Sc4GaSnN (Cmcm) was studied in r2SCAN meta-GGA, where its electron occupation of the 5s subshell per tin atom equals 1.4, its Sn 5s-band center vs. E_F (occupied states) equals -7.89 eV, its electron occupation of the 5p subshell per tin atom equals 3.4, its Sn 5p-band center vs. E_F (occupied states) equals -2.34 eV, its electron occupation of the 2p subshell per nitrogen atom equals 4.2 and its N 2p-band center vs. E_F (occupied states) equals -4.53 eV. Within r²SCAN+rVV10, CuSbAsTe (R-3m) is found to have an electron occupation of the 4s subshell per arsenic atom of 1.8, an As 4s-band center vs. E_F (occupied states) of -10.68 eV, an electron occupation of the 4p subshell per arsenic atom of 3.4, an As 4p-band center vs. E_F (occupied states) of -3.12 eV, an electron occupation of the 5s subshell per tellurium atom of 1.9 and a Te 5s-band center vs. E_F (occupied states) of -11.53 eV. Within r2SCAN meta-GGA, ScPt5B (P4/mmm) is found to have an electron occupation of the 3d subshell per scandium atom of 1.9, a Sc 3d-band center vs. E_F (occupied states) of -3.06 eV, an electron occupation of the 5d subshell per platinum atom of 8.9, a Pt 5d-band center vs. E_F (occupied states) of -3.45 eV, an electron occupation of the 2p subshell per boron atom of 2.6 and a B 2p-band center vs. E_F (occupied states) of -4.70 eV. La2Y2Ag (I4/mmm) was studied in r2SCAN meta-GGA, where its electron occupation of the 5d subshell per lanthanum atom equals 2.4, its La 5d-band center vs. E_F (occupied states) equals -0.92 eV, its electron occupation of the 4f subshell per lanthanum atom equals 0.1, its La 4f-band center vs. E_F (occupied states) equals -0.59 eV, its electron occupation of the 4d subshell per yttrium atom equals 2.0 and its Y 4d-band center vs. E_F (occupied states) equals -1.20 eV. La3B2N4 (Immm) was studied in r2SCAN meta-GGA, where its electron occupation of the 5d subshell per lanthanum atom equals 1.4, its La 5d-band center vs. E_F (occupied states) equals -3.32 eV, its electron occupation of the 4f subshell per lanthanum atom equals 0.2, its La 4f-band center vs. E_F (occupied states) equals -2.54 eV, its electron occupation of the 2p subshell per boron atom equals 1.6 and its B 2p-band center vs. E_F (occupied states) equals -4.39 eV. Within r2SCAN meta-GGA, FePt5As (P4/mmm) is found to have an electron occupation of the 3d subshell per iron atom of 6.3, a Fe 3d-band center vs. E_F (occupied states) of -4.65 eV, an electron occupation of the 5d subshell per platinum atom of 9.0, a Pt 5d-band center vs. E_F (occupied states) of -3.74 eV, an electron occupation of the 4s subshell per arsenic atom of 1.6 and an As 4s-band center vs. E_F (occupied states) of -12.93 eV. Within r2SCAN meta-GGA, BaLa5Zn6 (Cmmm) is found to have an electron occupation of the 5p subshell per barium atom of 5.9, a Ba 5p-band center vs. E_F (occupied states) of -13.84 eV, an electron occupation of the 5d subshell per lanthanum atom of 2.7, a La 5d-band center vs. E_F (occupied states) of -1.57 eV, an electron occupation of the 4f subshell per lanthanum atom of 0.2 and a La 4f-band center vs. E_F (occupied states) of -0.92 eV. Sr2NiRhIn4 (Amm2) was studied in r2SCAN meta-GGA, where its electron occupation of the 3d subshell per nickel atom equals 9.0, its Ni 3d-band center vs. E_F (occupied states) equals -1.44 eV, its electron occupation of the 4d subshell per rhodium atom equals 8.6, its Rh 4d-band center vs. E_F (occupied states) equals -1.96 eV, its electron occupation of the 5s subshell per indium atom equals 1.3 and its In 5s-band center vs. E_F (occupied states) equals -5.63 eV. Within r2SCAN meta-GGA, Cu4AuBi (F-43m) is found to have an electron occupation of the 3d subshell per copper atom of 9.8, a Cu 3d-band center vs. E_F (occupied states) of -2.81 eV, an electron occupation of the 5d subshell per gold atom of 9.7, an Au 5d-band center vs. E_F (occupied states) of -4.65 eV, an electron occupation of the 6s subshell per bismuth atom of 1.9 and a Bi 6s-band center vs. E_F (occupied states) of -10.94 eV. V3AsN (Cmcm) was studied in r2SCAN meta-GGA, where its electron occupation of the 3d subshell per vanadium atom equals 3.8, its V 3d-band center vs. E_F (occupied states) equals -2.34 eV, its electron occupation of the 4s subshell per arsenic atom equals 1.6, its As 4s-band center vs. E_F (occupied states) equals -12.55 eV, its electron occupation of the 4p subshell per arsenic atom equals 3.8 and its As 4p-band center vs. E_F (occupied states) equals -4.64 eV. TbDyCu2O2Se2 (P4mm) was studied in r2SCAN meta-GGA, where its electron occupation of the 2p subshell per oxygen atom equals 4.8, its centroid of the occupied O 2p PDOS (E_VBM = 0) equals -4.12 eV, its electron occupation of the 4p subshell per selenium atom equals 4.9 and its centroid of the occupied Se 4p PDOS (E_VBM = 0) equals -3.69 eV. Within r2SCAN meta-GGA, LaCu2Si2 (I4/mmm) is found to have an electron occupation of the 3p subshell per silicon atom of 3.2 and a Si 3p-band center vs. E_F (occupied states) of -3.22 eV. CaMn2AsN (Cmcm) was studied in r2SCAN meta-GGA, where its electron occupation of the 3d subshell per manganese atom equals 5.6, its centroid of the occupied Mn 3d PDOS (E_VBM = 0) equals -2.94 eV, its electron occupation of the 4s subshell per arsenic atom equals 1.7, its centroid of the occupied As 4s PDOS (E_VBM = 0) equals -11.81 eV, its electron occupation of the 4p subshell per arsenic atom equals 4.4 and its centroid of the occupied As 4p PDOS (E_VBM = 0) equals -3.76 eV. Within r²SCAN+U, LiFeV(P2O7)2 (P1) is found to have an electron occupation of the 2p subshell per oxygen atom of 5.0 and a centroid of the occupied O 2p PDOS (E_VBM = 0) of -3.57 eV. Within r2SCAN meta-GGA, La2MgPt3Al4 (P-4m2) is found to have an electron occupation of the 5d subshell per lanthanum atom of 2.2, a La 5d-band center vs. E_F (occupied states) of -2.30 eV, an electron occupation of the 4f subshell per lanthanum atom of 0.2, a La 4f-band center vs. E_F (occupied states) of -1.86 eV, an electron occupation of the 5d subshell per platinum atom of 9.0 and a Pt 5d-band center vs. E_F (occupied states) of -3.61 eV. CdTcO4Cl (C2/m) was studied in r2SCAN meta-GGA, where its electron occupation of the 3p subshell per chlorine atom equals 5.6 and its centroid of the occupied Cl 3p PDOS (E_VBM = 0) equals -0.84 eV.